Compound	Space group	System	Functional	Remark	Result
Mg2ZnSeS2	Cmc21	-	DFT-r2SCAN	-	cell volume per atom 22.8 Å^3/atom
YCoGa3	Pm-3m	-	DFT-r2SCAN	-	yttrium 4d occupation number per atom 2.4; DOS-weighted average of E − EF over occupied Y 4d states -2.87 eV; cobalt 3d occupation number per atom 7.9; DOS-weighted average of E − EF over occupied Co 3d states -1.98 eV; gallium 4s occupation number per atom 1.1; DOS-weighted average of E − EF over occupied Ga 4s states -6.79 eV
FeAs4 (001)	C2/m	18.6 Å thin film	DFT-r2SCAN	-	calculated band gap Eg 0.00 eV
LiAsF6·3H2O	P63mc	-	r²SCAN+rVV10	-	Li-site Vzz 0.023 ×10²¹ V/m²; Li quadrupolar asymmetry parameter ηQ 0.00; Li quadrupolar coupling constant CQ (absolute value) 0.022 MHz; highest nuclear quadrupole resonance frequency of lithium 0.011 MHz; H-site Vzz 4.16 ×10²¹ V/m²; H quadrupolar asymmetry parameter ηQ 0.11
ordered W0.5Mo0.5	Fd-3m	-	DFT-PBEsol	doubtful	avg. Fermi velocity vF 4.853 10⁵ m/s
TlPdGaF6	P312	-	DFT-r2SCAN	-	average electron effective mass 32.00 m_e
C17H11CoN3O4	Pc	-	r²SCAN+rVV10	-	E_form -0.21 eV/atom
K6TcF12	P-1	-	r²SCAN shifted to the HSE06 gap	-	n(0) 1.54; optical dielectric constant 2.37; index of refraction at 589 nm 1.39; birefringence Δn at long wavelengths 0.209; double refraction for 589 nm light 0.206; direct absorption onset at α = 1 μm⁻¹ 1.50 eV
Al0.6Si0.4OxNy glass (N/(N+O) = 0.5)	-	-	r²SCAN+rVV10	a learned potential made the glass	volumetric mass density 3.04 g cm⁻³
palladium sulfite	P21/m	-	r²SCAN + spin-orbit coupling	The undoped crystal's own electrons and holes change the coefficient by 10 μV/K or more up to 10¹⁹ per cm³ at 900 K, and the second set's often at heavier doping and lower temperature too. Those values hang on the gap, and on giving electrons and holes the same relaxation time. r2SCAN usually makes a gap too narrow. HSE06 gives these bands a gap of 2.38 eV	intrinsic σ/τ along the most conductive axis at 600 K 0.00082 ×10¹⁸ per Ω m s; intrinsic σ/τ along the most conductive axis at 900 K 0.045 ×10¹⁸ per Ω m s; second-highest principal conductivity over scattering time at 600 K without doping 0.00067 ×10¹⁸ per Ω m s; second-highest principal conductivity over scattering time at 900 K without doping 0.040 ×10¹⁸ per Ω m s; intrinsic conductivity per relaxation time σ/τ at 600 K along the least conductive axis 4.5e-05 ×10¹⁸ per Ω m s; intrinsic conductivity per relaxation time σ/τ at 900 K along the least conductive axis 0.0020 ×10¹⁸ per Ω m s
NaGaCl3Br	P1	-	DFT-r2SCAN	-	cell volume per atom 30.0 Å^3/atom
K2NaH2Cl	P4/mmm	-	DFT-r2SCAN	-	average electron effective mass 0.48 m_e